With r2SCAN+U, we obtain for rhombohedral Ni2ScNbO6 (R32) a unit cell volume (hexagonal axes, 60 atoms) of 654.6 Å³.
Calculations on SrCaAu2Al2 (P-3m1) with BEEF-vdW yield a unit cell volume of 146.5 Å³, a number of formula units Z of 1 and a volume per atom of 24.42 Å³.